Simulation summary

With r2SCAN, we obtain for Tc2O3F2 [P-1, #2] an energy above the ground-state hull of 19 meV/atom, an atomization energy per atom of 5.17 eV/atom and a density of 5.74 g/cc.

Calculations on the Ti-W-Ni compound TiWNi14 [P4/mmm, #123] with r2SCAN yield an energy above the ground-state hull of 34 meV/atom, an atomization energy per atom of 4.96 eV/atom, a density of 9.93 g/cc and a spin-orbit-corrected formation energy per atom of -0.101 eV/atom.

With r²SCAN+rVV10, we obtain for BaGa2Te4 (barium gallium telluride) [Cccm, #66] an energy above the ground-state hull of 0.0 meV/atom, an atomization energy per atom of 3.55 eV/atom, a density of 5.35 g/cc and a spin-orbit-corrected formation energy per atom of -0.924 eV/atom.

With r²SCAN+rVV10, we obtain for C28H34CoN4O12 [P-1, #2] an energy above the ground-state hull of 162 meV/atom, an atomization energy per atom of 4.87 eV/atom and a density of 1.58 g/cc.

With r2SCAN, we obtain for Na2CdSiO4 [I-4, #82] an energy above the ground-state hull of 23 meV/atom, an atomization energy per atom of 4.61 eV/atom and a density of 3.80 g/cc.

Calculations on RbPu2S6 (rubidium plutonium sulfide) [Immm, #71] with r²SCAN+rVV10 yield an energy above the ground-state hull of 0.0 meV/atom, an atomization energy per atom of 4.54 eV/atom, a density of 5.64 g/cc and a spin-orbit-corrected formation energy per atom of -1.578 eV/atom.

With r2SCAN, we obtain for K2(SH)(SeH) [Pm, #6] an energy above the ground-state hull of 3 meV/atom, an atomization energy per atom of 2.84 eV/atom and a density of 2.16 g/cc.

With r²SCAN+rVV10, we obtain for C6H14Cl2CuN6O4 [P21/c] an energy above the ground-state hull of 100 meV/atom, an atomization energy per atom of 4.35 eV/atom and a density of 1.96 g/cc.

Calculations on MnIn2O5 [Pnma] with r²SCAN+U yield an energy above the ground-state hull of 36 meV/atom and a density of 6.65 g/cc.

Calculations on Sr7Re4O19 (strontium rhenium oxide) [C2/m, #12] with r2SCAN yield an energy above the ground-state hull of 0.0 meV/atom, an atomization energy per atom of 5.79 eV/atom, a density of 7.05 g/cc and a spin-orbit-corrected formation energy per atom of -2.563 eV/atom.

With r2SCAN, we obtain for LiSr2NTe [P4/mmm, #123] an energy above the ground-state hull of 40 meV/atom, an atomization energy per atom of 3.62 eV/atom, a density of 4.51 g/cc and a spin-orbit-corrected formation energy per atom of -1.167 eV/atom.

Calculations on Sr3MgIrO6 (strontium magnesium iridium oxide) [R-3c, #167] with r2SCAN yield an energy above the ground-state hull of 0.0 meV/atom, an atomization energy per atom of 5.34 eV/atom, a density of 6.41 g/cc and a spin-orbit-corrected formation energy per atom of -2.513 eV/atom.

With r²SCAN+rVV10, we obtain for C6H6BrN5 [P2_1, #4] an energy above the ground-state hull of 274 meV/atom, an atomization energy per atom of 4.76 eV/atom and a density of 1.90 g/cc.

With r²SCAN+U, we obtain for Mn2(BO3)F [Pnma, #62] an energy above the ground-state hull of 0.0 meV/atom and a density of 4.04 g/cc.

With r²SCAN+rVV10, we obtain for C4H4ClNOS [P21/c] an energy above the ground-state hull of 354 meV/atom, an atomization energy per atom of 4.52 eV/atom and a density of 1.69 g/cc.

With r²SCAN+rVV10, we obtain for SbF3 [Ama2] an energy above the ground-state hull of 0.0 meV/atom, an atomization energy per atom of 3.87 eV/atom, a density of 4.78 g/cc and a spin-orbit-corrected formation energy per atom of -2.498 eV/atom. Experiment gives it a cohesive energy of 352 kcal/mol, or 3.82 eV per atom (298 K), a density of 4.38 g/cm³ (orthorhombic, 298 K) and a formation enthalpy of -916 kJ/mol (298 K).

Calculations on SnSiO3 [P2/c, #13] with r2SCAN yield an energy above the ground-state hull of 38 meV/atom, an atomization energy per atom of 5.63 eV/atom, a density of 4.35 g/cc and a spin-orbit-corrected formation energy per atom of -2.330 eV/atom.

With r2SCAN, we obtain for Cs2AgPu3O12 (cesium silver plutonium oxide) [R-3m, #166] an energy above the ground-state hull of 29 meV/atom, an atomization energy per atom of 4.87 eV/atom, a density of 6.61 g/cc and a spin-orbit-corrected formation energy per atom of -2.287 eV/atom.

Calculations on Na5CaBr7 (sodium calcium bromide) [Cmcm, #63] with r²SCAN+rVV10 yield an energy above the ground-state hull of 16 meV/atom, an atomization energy per atom of 3.30 eV/atom and a density of 3.44 g/cc.

With r²SCAN+rVV10, we obtain for C8H14N2O7 [P-1] an energy above the ground-state hull of 153 meV/atom, an atomization energy per atom of 4.60 eV/atom and a density of 1.62 g/cc.

Calculations on Fr4RhO5 (francium rhodium oxide) [I4, #79] with r2SCAN yield an energy above the ground-state hull of 14 meV/atom, a density of 7.29 g/cc and a spin-orbit-corrected formation energy per atom of -1.141 eV/atom.

Calculations on C18H30N4S2 [P-1, #2] with r²SCAN+rVV10 yield an energy above the ground-state hull of 133 meV/atom, an atomization energy per atom of 4.44 eV/atom and a density of 1.25 g/cc.

With r²SCAN+U, we obtain for Rb3Li2VF8 (rubidium lithium vanadium fluoride) [P-3m1, #164] an energy above the ground-state hull of 53 meV/atom and a density of 3.56 g/cc.

With r2SCAN, we obtain for Al2Ge2O7 [P2_1/c, #14] an energy above the ground-state hull of 73 meV/atom, an atomization energy per atom of 5.60 eV/atom and a density of 4.14 g/cc.

Calculations on Cs3Pb2F7 (cesium lead fluoride) [I4/mmm, #139] with r2SCAN yield an energy above the ground-state hull of 11 meV/atom, an atomization energy per atom of 3.88 eV/atom, a density of 5.49 g/cc and a spin-orbit-corrected formation energy per atom of -2.663 eV/atom.

With r2SCAN, we obtain for LaSc3Se6 (lanthanum scandium selenide) [P2_1/m, #11] an energy above the ground-state hull of 36 meV/atom, an atomization energy per atom of 5.16 eV/atom and a density of 5.11 g/cc.

With r2SCAN, we obtain for K2Cu3(SeO3)4 [P-1, #2] an energy above the ground-state hull of 0.0 meV/atom, an atomization energy per atom of 3.79 eV/atom and a density of 4.18 g/cc.

Calculations on Na(O2)F2 [P-1, #2] with r²SCAN+rVV10 yield an energy above the ground-state hull of 36 meV/atom, an atomization energy per atom of 2.94 eV/atom and a density of 2.51 g/cc.

Calculations on TlTmS2 (thallium thulium sulfide) [R-3m, #166] with r²SCAN+rVV10 (remark: 4f levels left out) yield an energy above the ground-state hull of 0.0 meV/atom, a density of 7.29 g/cc and a spin-orbit-corrected formation energy per atom of -1.706 eV/atom.

Calculations on ZnIn2S4 (zinc indium sulfide) [P2/m, #10] with r²SCAN+rVV10 yield an energy above the ground-state hull of 14 meV/atom, an atomization energy per atom of 3.58 eV/atom and a density of 4.39 g/cc. As measured, ZnIn2S4 (layered hexagonal) has a density of 4.38 g/cm³.

Calculations on Fr4AmO4 [C2/m] with r²SCAN+rVV10 yield an energy above the ground-state hull of 0.0 meV/atom, a density of 8.60 g/cc and a spin-orbit-corrected formation energy per atom of -1.930 eV/atom.

Calculations on NiTi3Sb2(PO4)6 [R3, #146] with r²SCAN+U yield an energy above the ground-state hull of 62 meV/atom, a density of 3.54 g/cc and a spin-orbit-corrected formation energy per atom of -2.464 eV/atom.